Within r2SCAN+D3(BJ)-ATM, NaLiTiF6 in P312, no. 149 is found to have a static k value of 9.3.
amorphous Lu/Ti-doped HfO2 (12 cation % Lu and 8 cation % Ti) was studied in r2SCAN+rVV10 (remark: a learned potential made the glass), where its harmonic phonon specific heat at 100 K equals 0.118 J g⁻¹ K⁻¹, its harmonic phonon specific heat at 150 K equals 0.176 J g⁻¹ K⁻¹, its harmonic phonon specific heat at 200 K equals 0.222 J g⁻¹ K⁻¹, its harmonic phonon specific heat at 250 K equals 0.256 J g⁻¹ K⁻¹, its harmonic phonon specific heat at 300 K equals 0.281 J g⁻¹ K⁻¹ and its harmonic phonon specific heat at 400 K equals 0.313 J g⁻¹ K⁻¹.
Within r2SCAN+rVV10, Li2Sr3Nb4O13 in I4/mmm, no. 139 is found to have an absolute reflectance anisotropy between polarizations at 633 nm of 2 points.
Within DFT-HSE06, Pb incorporated on the Bi sublattice in BiSnBS4 in P2_1, no. 4 is found to have a (1+/1-) charge transition level above the VBM of 0.35 eV and a (1+/1-) charge transition level below the CBM of 1.70 eV.